First-principles data

Compound  Space group  System  Functional  Remark  Result
Pt₁₀InSn  C2/m, No. 12  -  optB88-vdW  -  D(E) averaged from about 0.4 eV below to about 0.4 eV above EF 0.851 states/eV per atom
gallium germanium telluride (GaGeTe)  R-3m, No. 166  -  r2SCAN+D4  -  barrier height for layer gliding 1.52 meV/Å^2
gamma-tristrontium tungstate  -  p-type carriers  r2SCAN with spin–orbit coupling  The holes are so heavy that they may hop rather than move in bands, which the calculation assumes  (S²σ/τ)_max at T = 300 K 1.1 ×10¹⁰ W/(m K² s); (S²σ/τ)_max at T = 600 K 1.1 ×10¹⁰ W/(m K² s); (S²σ/τ)_max at T = 900 K 1.3 ×10¹⁰ W/(m K² s)
polar orthorhombic zirconia  -  interstitial Ru (Ruᵢ)  DFT-HSE06  further charges may be stable  E(4+/3+) - E_VBM 1.00 eV; E_CBM - E(4+/3+) 4.51 eV; E(3+/2+) - E_VBM 1.78 eV; E_CBM - E(3+/2+) 3.73 eV; E(2+/0) - E_VBM 3.61 eV; E_CBM - E(2+/0) 1.90 eV